Simulation summary

According to r2SCAN+rVV10, BaCa2SbP in #99 (300 K) has a phonon frequency at which cumulative κ_lat reaches 50% of the total of 39 cm⁻¹ and a phonon frequency at which cumulative κ_lat reaches 90% of the total of 210 cm⁻¹. According to HSE06 + spin-orbit coupling, mobile electrons in cubic yttrium oxyfluoride in #216 has a (S²σ/τ)_max at T = 300 K of 17 ×10¹⁰ W/(m K² s), a (S²σ/τ)_max at T = 600 K of 44 ×10¹⁰ W/(m K² s) and a (S²σ/τ)_max at T = 900 K of 64 ×10¹⁰ W/(m K² s). According to PBEsol, TcAl2 in #180 has an electrical resistivity at 300 K of 50.1 micro-ohm cm. At the r2SCAN level, Rb2Li14Pb3O14 in #71 shows a number of electrons in occupied 4p states per Rb atom of 5.9, a centroid of the occupied Rb 4p PDOS (E_VBM = 0) of -9.85 eV, a number of electrons in occupied 6s states per Pb atom of 1.0, a centroid of the occupied Pb 6s PDOS (E_VBM = 0) of -6.37 eV, a number of electrons in occupied 6p states per Pb atom of 1.0 and a centroid of the occupied Pb 6p PDOS (E_VBM = 0) of -2.79 eV. According to r2SCAN, 8H-SiC in P63mc has a lowest zone-center optical phonon frequency (negative if imaginary) of 114.9 cm⁻¹. At the r2SCAN+U level, NiV3(PO4)6 in #1 shows an electron effective mass for density of states calculations of 1.7 m₀, a N_C (300 K) of 5.8e+19 per cm³, an energy separation to the next conduction band of the same spin of 0.75 eV, an energy of the opposite-spin conduction band minimum above the CBM of 0.85 eV, an effective mass of holes of 5.3 m₀ and a density of states effective mass of holes of 4.9 m₀. At the r2SCAN level, ErRh2B2C in #139 shows an interband ε_2 at 0.5 eV of 21, an interband ε_2 at 0.75 eV of 24, an interband ε_2 at 1 eV of 27, an interband ε_2 at 1.25 eV of 23, an interband ε_2 at 1.5 eV of 20 and an interband ε_2 at 2 eV of 18. According to r2SCAN+rVV10, Y5Co2Te2 in Cmcm has an elastic tensor component C11 of 118 GPa, an elastic tensor component C12 of 46.3 GPa, an elastic tensor component C13 of 33.1 GPa, an elastic tensor component C22 of 100 GPa, an elastic tensor component C23 of 44.6 GPa and an elastic tensor component C33 of 127 GPa. At the r2SCAN+rVV10 level, NaNdSe2 in #166 shows a volume of 26.9 Å³ per atom. At the r2SCAN + spin-orbit coupling level, RhSbAs in P21/c (remark: The undoped crystal's own electrons and holes change the coefficient by 10 μV/K or more up to 10¹⁹ per cm³ at 600 K and up to 10²⁰ at 900 K, and the second set's often at heavier doping and lower temperature too. Those values hang on the gap, and on giving electrons and holes the same relaxation time. r2SCAN usually makes a gap too narrow. HSE06 gives these bands a gap of 0.59 eV) shows an intrinsic σ/τ along the most conductive axis at 300 K of 0.0027 ×10¹⁸ per Ω m s, an intrinsic σ/τ along the most conductive axis at 600 K of 0.39 ×10¹⁸ per Ω m s, an intrinsic σ/τ along the most conductive axis at 900 K of 2.7 ×10¹⁸ per Ω m s, an undoped σ/τ along the second-best conducting axis at 300 K of 0.0021 ×10¹⁸ per Ω m s, an undoped σ/τ along the second-best conducting axis at 600 K of 0.29 ×10¹⁸ per Ω m s and an undoped σ/τ along the second-best conducting axis at 900 K of 2.0 ×10¹⁸ per Ω m s. According to r2SCAN, the (20-21) facet of scandium monotelluride in #194 has a γ_surf of 0.63 J m⁻². At the r2SCAN+U level, Fe11O16 in #9 shows a shear modulus of 64 GPa and an elastic modulus of 170 GPa.